First-principles data

Crystal; Symmetry; Method; Result
nickel disilicide; Cmce; DFT (r2SCAN); "root-mean-square displacement of Ni along one axis at 0 K 0.040 angstrom; root-mean-square displacement of Si along one axis at 0 K 0.048 angstrom"
CuZn2F8; C2/m; DFT (r2SCAN); "root-mean-square displacement of Cu along one axis at 0 K 0.038 angstrom; root-mean-square displacement of Zn along one axis at 0 K 0.045 angstrom; root-mean-square displacement of F along one axis at 0 K 0.064 angstrom"
CaMnSnO4; Imma; r2SCAN+U; "root-mean-square displacement of Ca along one axis at 0 K 0.047 angstrom; root-mean-square displacement of Mn along one axis at 0 K 0.045 angstrom; root-mean-square displacement of Sn along one axis at 0 K 0.032 angstrom; root-mean-square displacement of O along one axis at 0 K 0.057 angstrom"
TlIO3; R3m; DFT (r2SCAN); "root-mean-square displacement of Tl along one axis at 0 K 0.049 angstrom; root-mean-square displacement of I along one axis at 0 K 0.038 angstrom; root-mean-square displacement of O along one axis at 0 K 0.081 angstrom"
NiSeO3; Pnma; r2SCAN+U; "root-mean-square displacement of Ni along one axis at 0 K 0.041 angstrom; root-mean-square displacement of Se along one axis at 0 K 0.035 angstrom; root-mean-square displacement of O along one axis at 0 K 0.055 angstrom"
Ba2CuSi2O7; P-421m; DFT (r2SCAN); "root-mean-square displacement of Ba along one axis at 0 K 0.038 angstrom; root-mean-square displacement of Cu along one axis at 0 K 0.044 angstrom; root-mean-square displacement of Si along one axis at 0 K 0.042 angstrom; root-mean-square displacement of O along one axis at 0 K 0.061 angstrom"
Mn4GaAl; P-1; DFT (r2SCAN); "root-mean-square displacement of Mn along one axis at 0 K 0.045 angstrom; root-mean-square displacement of Ga along one axis at 0 K 0.043 angstrom; root-mean-square displacement of Al along one axis at 0 K 0.052 angstrom"
MgZn2P2; P-3m1; DFT (r2SCAN); "root-mean-square displacement of Mg along one axis at 0 K 0.066 angstrom; root-mean-square displacement of Zn along one axis at 0 K 0.048 angstrom; root-mean-square displacement of P along one axis at 0 K 0.050 angstrom"
gadolinium cuprate; Cmce; DFT (r2SCAN); "root-mean-square displacement of Gd along one axis at 0 K 0.031 angstrom; root-mean-square displacement of Cu along one axis at 0 K 0.039 angstrom; root-mean-square displacement of O along one axis at 0 K 0.057 angstrom"
ZnTi(BO3)2; P21/c; DFT (r2SCAN); "root-mean-square displacement of Zn along one axis at 0 K 0.045 angstrom; root-mean-square displacement of Ti along one axis at 0 K 0.039 angstrom; root-mean-square displacement of B along one axis at 0 K 0.052 angstrom; root-mean-square displacement of O along one axis at 0 K 0.054 angstrom"
KAgTe; P63/mmc; r2SCAN+rVV10; "root-mean-square displacement of K along one axis at 0 K 0.065 angstrom; root-mean-square displacement of Ag along one axis at 0 K 0.050 angstrom; root-mean-square displacement of Te along one axis at 0 K 0.044 angstrom"
calcite-type FeBO3; R-3c; r2SCAN+U; "root-mean-square displacement of Fe along one axis at 0 K 0.038 angstrom; root-mean-square displacement of B along one axis at 0 K 0.050 angstrom; root-mean-square displacement of O along one axis at 0 K 0.052 angstrom"
Sr2GdO4; Pbam; DFT (r2SCAN); "root-mean-square displacement of Sr along one axis at 0 K 0.039 angstrom; root-mean-square displacement of Gd along one axis at 0 K 0.031 angstrom; root-mean-square displacement of O along one axis at 0 K 0.061 angstrom"
K5Te3; I4/m; r2SCAN+rVV10; "root-mean-square displacement of K along one axis at 0 K 0.068 angstrom; root-mean-square displacement of Te along one axis at 0 K 0.047 angstrom"
O3-NaScO2; -; DFT (r2SCAN); "root-mean-square displacement of Na along one axis at 0 K 0.060 angstrom; root-mean-square displacement of Sc along one axis at 0 K 0.040 angstrom; root-mean-square displacement of O along one axis at 0 K 0.053 angstrom"
Al2Sn(BO3)2F2; I41/amd; DFT (r2SCAN); "root-mean-square displacement of Al along one axis at 0 K 0.043 angstrom; root-mean-square displacement of Sn along one axis at 0 K 0.038 angstrom; root-mean-square displacement of B along one axis at 0 K 0.051 angstrom; root-mean-square displacement of O along one axis at 0 K 0.055 angstrom; root-mean-square displacement of F along one axis at 0 K 0.057 angstrom"
Mg2Al2Te2Se3; P-3m1; r2SCAN+rVV10; "root-mean-square displacement of Mg along one axis at 0 K 0.064 angstrom; root-mean-square displacement of Al along one axis at 0 K 0.054 angstrom; root-mean-square displacement of Te along one axis at 0 K 0.041 angstrom; root-mean-square displacement of Se along one axis at 0 K 0.046 angstrom"
CsCuS; Cmcm; r2SCAN+rVV10; "root-mean-square displacement of Cs along one axis at 0 K 0.052 angstrom; root-mean-square displacement of Cu along one axis at 0 K 0.054 angstrom; root-mean-square displacement of S along one axis at 0 K 0.064 angstrom"